Calculated properties

Calculations on potassium hexafluorobismuthate [P42/mcm] with r2SCAN+rVV10 yield a formation energy of -2.41 eV/atom. With r2SCAN, we obtain for NaSr7Rh8Te8O48 [C2] a formation energy of -1.55 eV/atom. Experimentally, GdRh (Pm-3m) has a formation enthalpy of -140 kJ/mol (298 K, high temperature calorimetry). Calculations on CsCl-type GdRh with r2SCANh yield a formation energy of -0.85 eV/atom. Calculations on NbSi [Cmcm] with r2SCAN yield a formation energy of -0.61 eV/atom. With r2SCAN, we obtain for Y2Pd4Ga3 [Cmce] a formation energy of -0.88 eV/atom. Calculations on C16H12FNO3 [P-1] with r2SCAN+rVV10 yield a formation energy of -0.25 eV/atom. With r2SCAN+U+rVV10, we obtain for SrV2O5 [Pmmn] a formation energy of -2.80 eV/atom. Calculations on RbZrBr3 [P63/mmc] with SevenNet-0 (machine-learned potential) yield a formation energy of -1.47 eV/atom. With r2SCAN, we obtain for SrAl2As2O7 [R32] a formation energy of -2.53 eV/atom. With LAK, we obtain for cubic perovskite potassium manganese fluoride [Pm-3m] a formation energy of -3.17 eV/atom. Calculations on Cs2PbSe2S [C2/m] with r2SCAN+rVV10 yield a formation energy of -0.94 eV/atom. With LDA, we obtain for Ba3Sb2O8 [R-3m] (remark: doubtful: it includes the strain energy of another functional's geometry) a formation energy of -2.41 eV/atom. Calculations on Ca2GaBi2 [Cmc21] with r2SCAN+rVV10 yield a formation energy of -0.69 eV/atom. With r2SCAN, we obtain for BeHgZn2Te2Se2 [P1] a formation energy of -0.55 eV/atom. Calculations on Rh3Ni3Ru2Al8 [P4/mmm] (P4/mmm ordering, 67% unlike pairs) with PET-OMat-S (machine-learned potential) yield a formation energy of -0.82 eV/atom. Calculations on Cs2HAuBr6 [I4/mmm] with HSE06 yield a formation energy of -1.02 eV/atom. Calculations on SrMg5Ge3 [P4/nmm] with r2SCAN yield a formation energy of -0.45 eV/atom. Calculations on Co2SbSe [P-6m2] with r2SCAN+rVV10 yield a formation energy of -0.06 eV/atom. With r2SCAN+rVV10, we obtain for RaPrCuS3 [Cmcm] a formation energy of -1.91 eV/atom. With r2SCAN+rVV10, we obtain for C13H14O3S2 [P21] a formation energy of -0.19 eV/atom. With r2SCAN, we obtain for TlPaSiO5 [C2/c] a formation energy of -2.93 eV/atom. Calculations on Mg4PdCu [I422] with r2SCAN yield a formation energy of -0.32 eV/atom. With r2SCAN+rVV10, we obtain for GeH2I2 [C2/m] a formation energy of -0.17 eV/atom. Calculations on SrAgAl [Pmma] with r2SCAN yield a formation energy of -0.30 eV/atom.